three-coordinated O vacancy next to the Sn dopant in the polar phase of HfO₂ (Δμ(O) = −1 eV)
functional: VASP (PBEsol, Makov-Payne)
thermodynamic trap depth for the first electron: 2.67 eV
structural relaxation energy associated with the first electron: 1.19 eV
effective correlation energy U: -0.279 eV
binding energy E_b: 0.162 eV